PBEsol run on Ni5Pt (P-6m2), +1.5% biaxial strain parallel to (0001) finished: a-axis length = 2.604 angstrom, lattice constant c = 11.95 angstrom, crystal density = 11.57 g cm⁻³, mean nearest-neighbour distance = 2.457 angstrom, shortest Pt–neighbor distance in the first coordination shell = 2.604 angstrom, longest Pt–X distance (X = first-shell neighbor) = 2.631 angstrom
r2SCAN run on IrYBN (P4/nmm) finished: density of states at the Fermi level with spin-orbit coupling = 0.15 per eV per atom, atomisation energy per atom including spin-orbit effects = 6.65 eV/atom
r2SCAN+rVV10 run on T2-Al2MgC2 (P-3m1) finished: crystal density = 2.99 g cm⁻³, energy relative to the most stable decomposition products = -40 meV/atom, atomization energy per atom = 5.14 eV/atom
r2SCAN+rVV10 run on La8SiSe4S3 (R-3m) finished: bulk modulus B0 = 76 GPa